Simulation summary

LaHfO2N [No. 24] was studied in DFT-r2SCAN, where its cohesive energy including spin-orbit coupling equals 7.17 eV per atom.